DFT results

crystal	space group	method	remark	total magnetic moment [μB/formula unit]
InIrS	P2_1/c	r2SCAN meta-GGA	-	0.00
rhodochrosite (MnCO3)	R-3c	r2SCANh	in its own antiferromagnetic order	0.00
Fe2Pt3Ni7	C2/m	optB86b-vdW	another spin order may be lower	11.31
Ca2Pd4In3	C2/m	r2SCAN meta-GGA	-	0.00
CsOH·3H2O	P2_1/c	r2SCAN+rVV10	-	0.00
KYMnWO6	P2_1	r2SCAN+U	-	0.00
CaCu3Si4O12	Im-3	PBEsol+U	-	3.0
Fe2Pd3CuAl6	Immm	r2SCAN meta-GGA	-	0.00